Simulation summary

Mg<sub>6</sub>AgZn<sub>2</sub> (P-3m1, trigonal) by r²SCAN -> elastic constant C<sub>11</sub> 92.8 GPa, elastic constant C<sub>12</sub> 41.9 GPa, elastic constant C<sub>13</sub> 19.7 GPa, elastic constant C<sub>33</sub> 116 GPa, elastic constant C<sub>44</sub> 15.4 GPa, elastic constant C<sub>14</sub> -15.0 GPa
MgPt2O6 (P-31m) by r²SCAN -> elastic constant C<sub>11</sub> 289 GPa, elastic constant C<sub>12</sub> 127 GPa, elastic constant C<sub>13</sub> 99.6 GPa, elastic constant C<sub>33</sub> 143 GPa, elastic constant C<sub>44</sub> 71.4 GPa, elastic constant C<sub>15</sub> -18.9 GPa
Y<sub>5</sub>SnSe<sub>5</sub> (C2/m, monoclinic) by r²SCAN+rVV10 -> elastic constant C<sub>44</sub> 28.2 GPa, elastic constant C<sub>55</sub> 51.4 GPa, elastic constant C<sub>66</sub> 28.4 GPa, elastic constant C<sub>15</sub> -14.2 GPa, elastic constant C<sub>25</sub> 0.5 GPa, elastic constant C<sub>35</sub> 18.3 GPa
C16H18CuN4O12 (P-1) by r²SCAN+rVV10 -> elastic constant C<sub>44</sub> 8.1 GPa, elastic constant C<sub>55</sub> 43.5 GPa, elastic constant C<sub>66</sub> 11.6 GPa, elastic constant C<sub>14</sub> -1.8 GPa, elastic constant C<sub>15</sub> 21.9 GPa, elastic constant C<sub>16</sub> -15.2 GPa
MgNiRhO4 (Imma) by r²SCAN+U -> elastic constant C<sub>44</sub> 73.8 GPa, elastic constant C<sub>55</sub> 75.0 GPa, elastic constant C<sub>66</sub> 33.4 GPa
Zn4Ga4Al3 (P-1) by r²SCAN -> elastic constant C<sub>44</sub> 22.9 GPa, elastic constant C<sub>55</sub> 22.0 GPa, elastic constant C<sub>66</sub> 7.5 GPa, elastic constant C<sub>14</sub> -5.2 GPa, elastic constant C<sub>15</sub> 1.0 GPa, elastic constant C<sub>16</sub> 1.5 GPa
TaCrB<sub>3</sub> (Cmcm, orthorhombic) by r²SCAN -> elastic constant C<sub>44</sub> 240 GPa, elastic constant C<sub>55</sub> 255 GPa, elastic constant C<sub>66</sub> 231 GPa
Y<sub>3</sub>AgSn<sub>3</sub> (C2/m, monoclinic) by r²SCAN -> elastic constant C<sub>44</sub> 51.9 GPa, elastic constant C<sub>55</sub> 29.8 GPa, elastic constant C<sub>66</sub> 37.0 GPa, elastic constant C<sub>15</sub> -1.6 GPa, elastic constant C<sub>25</sub> 1.8 GPa, elastic constant C<sub>35</sub> 0.6 GPa